First-principles data

ordered Mg₀.₅Hg₀.₅Br₂ (R3̄m); r2SCAN+rVV10; enthalpy of formation -1.11 eV atom⁻¹
Ag1 Ir1 S2 (P2₁/m), evaluated at temperature T = 300 K; r²SCAN; lattice thermal conductivity along the a axis 13 W m-1 K-1; phonon thermal conductivity along b 14 W m-1 K-1; LTC along the c-axis 7.9 W m-1 K-1
C₁₃H₁₄OS (P1̄); r2SCAN+rVV10; average QTAIM atomic volume of C 9.7 Å³; average QTAIM atomic volume of H 6.6 Å³; average QTAIM atomic volume of O 14.1 Å³; average QTAIM atomic volume of S 31.8 Å³
Ag5 Al6 (Cm); r²SCAN; elastic tensor component C11 127 GPa; elastic tensor component C12 83.4 GPa; elastic tensor component C13 89.9 GPa; elastic tensor component C22 143 GPa; elastic tensor component C23 75.7 GPa; elastic tensor component C33 132 GPa
Ti2Pt2InBi (I-42d), at 300 K; r²SCAN; median mean free path (MFP) of heat-conducting phonons 130 nm; median group velocity of heat-carrying phonons 2.0 km/s; thermal-conductivity-weighted median phonon lifetime 45 ps
Si3Ge (C2/m); r²SCAN; computed smallest valence-to-conduction band gap at the same k-point 0.833 eV
Tl3Ce3PaSe8 (R-3m); r2SCAN+rVV10; local magnetic moment on Ce 1.01 Bohr magnetons; local magnetic moment on Pa 0.94 Bohr magnetons
KS6 (P1); r2SCAN+rVV10; enthalpy of formation -0.33 eV atom⁻¹
Zn2Al2S5 (P21); r²SCAN; enthalpy of formation -1.14 eV atom⁻¹
Mn5Ir (Cmmm); r²SCAN; volumetric mass density 9.16 g/cc; decomposition energy (negative if stable) 12 meV per atom; cohesive energy Ec 4.10 eV atom⁻¹; total density of states (TDOS) at EF 0.39 per eV per atom
Ge6 Ho2 Ni1 (Amm2); r²SCAN; PDOS(EF) of holmium 5d orbitals per eV per atom of Ho 0.28; PDOS(EF) of nickel 3d orbitals per eV per atom of Ni 0.22; PDOS(EF) of germanium 4s orbitals per eV per atom of Ge 0.024; PDOS(EF) of germanium 4p orbitals per eV per atom of Ge 0.15
Pm3̄m LaZn(110)/P4̄m2 CdZnTe₂(100) [zincblende (110)] stack; r2SCAN+rVV10 (remark: this method failed a lab check: work of separation); work of separation 1.44 J/m2
Br1 H1 Se1 Sr1 (C2/m); r2SCAN+rVV10; mean atomic volume 29.2 Å^3/atom
TaAs (I41md), +1.8% shear strain between [110] and [001]; r²SCAN; avg. NN distance rNN 2.602 Å; minimum first-shell coordination distance d_min of Ta 2.602 Å; largest Ta–ligand distance in the first coordination shell 2.623 Å
Al4 Hf2 Mo3 (Fmmm); r²SCAN; PDOS(EF) of hafnium 5d orbitals per eV per atom of Hf 0.72; PDOS(EF) of molybdenum 4d orbitals per eV per atom of Mo 0.51; PDOS(EF) of aluminum 3p orbitals per eV per atom of Al 0.30
Al4 Hf1 Ta1 (F4̄3m), cell parameters taken from HfZrAl₄; r²SCAN; electron-phonon coupling constant λ 0.377; electronic mean free path ℓ at room temperature 6.978 nm
NaBa2Cu3S5 (C2/m), on the r2SCAN structure; DD-r2SCANH with spin-orbit coupling; computed bandgap 1.81 eV
Mg1 Sb1 Zr1, slab cut parallel to the (001) plane, thickness t ≈ 7 Å (ordered-cell indices); PBEsol; work function 3.57 eV
Al1 B2 In1 P4 (Pmm2), at a pressure of 2.5 GPa; LDA; lowest zone-centre optic mode frequency (negative when imaginary) 78.46 cm^-1
V5Ga (Cmmm); r²SCAN; largest spin magnetic moment in an atom-centered sphere 0.98 Bohr magnetons
Al3 Cu4 (R3̄); PBEsol; a-axis length 10.96 Å; lattice parameter c 5.074 Å
Pm3̄m NiAl(110) on top of P2₁/c HfO₂(101̄); r2SCAN+rVV10 with HSE06 band edges (remark: this method failed a lab check: a barrier's change between two metals on one substrate); n-type Schottky barrier 1.80 eV; p-type Schottky barrier 3.86 eV
half-Heusler ZrIrAs (F-43m); PBEsol on HSE06 bands + SOC; directionally averaged electron mobility at room temperature 1747 cm² V⁻¹ s⁻¹; hole mobility μh at room temperature (averaged over directions) 330.8 cm² V⁻¹ s⁻¹
P6₃/mmc Be(0001)/Fm3̄m TiC(100) stack; r2SCAN+rVV10; work of separation 2.42 J/m2; shortest interatomic distance across the interface 1.78 Å; contact potential difference Φ(Be) − Φ(TiC) 0.788 eV